Computed values

Sm2MoMn3Ge4 (#115) | r²SCAN (remark: 4f moments left out) | net moment per magnetic atom with spins free to turn: 1.34 μB | magnetisation with spins free to turn: 0.25 T